Calculated properties

crystal; symmetry; method; remark; result
triclinic Ti16Ge8O47Se; P1, triclinic; hybrid DFT (HSE06); -; "cell volume 1421 Å³; number of atoms in the cell 72"
monoclinic SbAs2; C2/m, monoclinic; r2SCAN+rVV10; -; "volume of the conventional unit cell 299.2 Å³; number of atoms in the cell 12"
tetragonal La4Mn3FeSi4; I-42m, tetragonal; DFT-PBEsol; -; "unit cell volume 471.0 Å³; number of formula units Z 2"
orthorhombic K2FeSe2; Ibam, orthorhombic; DFT (r2SCAN); -; unit cell volume (20 atoms) 579.4 Å³
tetragonal Sr2SbBr; P4/mmm, tetragonal; MACE-MPA-0 (machine-learned potential); -; "unit cell volume 145.1 Å³; number of formula units Z 1; volume per atom 36.27 Å³"
cubic TiV4Mo; F-43m, cubic; PET-OMAD-S (machine-learned potential); -; "unit-cell volume 335.9 Å³; number of formula units Z 4; volume per atom 13.99 Å³"
monoclinic bismuth scandium oxide; C2/c, monoclinic; r2SCANh; -; unit-cell volume (Z = 8) 548.4 Å³
monoclinic TiMo3Ge8; Pm, monoclinic; PET-MAD-S 1.6 (machine-learned potential); -; "unit-cell volume (12 atoms) 189.4 Å³; volume per atom 15.78 Å³"
monoclinic VTiTe4; P2/m, monoclinic; rVV10; -; "volume of the unit cell 163.4 Å³; number of atoms in the cell 6"
MgHgSe2; Pmn21; SCAN+rVV10; -; "unit cell volume 202.0 Å³; number of atoms in the cell 8"
orthorhombic ZrTa3Si8; Amm2, orthorhombic; DFT (r2SCAN); -; "cell volume 367.7 Å³; number of formula units Z 2"
Ba4AcSbTe4; I4/mmm; r2SCAN+rVV10; -; "volume of the unit cell 841.8 Å³; number of atoms in the cell 20"
tetragonal Na2InGaSe4; I-4, tetragonal; DFT-PBEsol; -; volume of the conventional unit cell (16 atoms) 448.1 Å³
Cs3K3BrCl2I3; Cm; DFT-PBEsol; -; "unit cell volume 1024 Å³; number of atoms in the cell 24"
Nb3W4Mo; P4/mmm; DFT (r2SCAN); -; "volume of the conventional unit cell 132.3 Å³; number of formula units Z 1; volume per atom 16.54 Å³"
trigonal cadmium germanium nitride; P3m1, trigonal; PET-OMat-S (machine-learned potential); -; "conventional cell volume (4 atoms) 56.10 Å³; volume per atom 14.03 Å³"
monoclinic dinickel diphosphate; C2/m, monoclinic; r2SCAN+U; -; "unit-cell volume (22 atoms) 231.4 Å³; volume per atom 10.52 Å³"
SmBi2O4Cl; P4/mmm; DFT (r2SCAN); doubtful: the cell isn't fully relaxed; "conventional cell volume 137.2 Å³; number of atoms in the cell 8; volume per atom 17.15 Å³"
Cu2Ti3O8; C2/m; DFT-PBEsol; -; "volume of the unit cell 279.0 Å³; number of formula units Z 2"
trigonal MnNi2Ga3; P-3m1, trigonal; DFT (r2SCAN); -; "unit-cell volume 76.80 Å³; number of atoms in the cell 6"
monoclinic Ru2Ir3Co2; C2/m, monoclinic; DFT (r2SCAN); -; "unit cell volume 184.8 Å³; number of atoms in the cell 14"
monoclinic Y6Ru8BiSb; P2/m, monoclinic; PET-OMat-S (machine-learned potential); -; "conventional cell volume 304.7 Å³; number of atoms in the cell 16; volume per atom 19.04 Å³"
orthorhombic Ag4Bi2O5; Pnna, orthorhombic; hybrid DFT (HSE06); -; unit cell volume (Z = 4) 769.1 Å³
hexagonal AgCNS; P63mc, hexagonal; PET-MAD-S 1.6 (machine-learned potential); -; "conventional cell volume 184.1 Å³; number of formula units Z 2"